α-LaS2 (space group P21/c), at 600 K / r2SCAN / lattice thermal conductivity κL of an individual 100 nm crystallite along the a axis 1.2 W/mK / κL along b in a single 100 nm grain 1.4 W/mK / phonon thermal conductivity in the c direction inside one 100 nm grain 1.2 W/mK
Rb2Ba3Cu2Sb2S10 (space group #12), at 300 K / r2SCAN+rVV10 / lattice thermal conductivity κL of an individual 100 nm crystallite along the a axis 0.52 W/mK / κL along b in a single 100 nm grain 0.59 W/mK / phonon thermal conductivity in the c direction inside one 100 nm grain 0.51 W/mK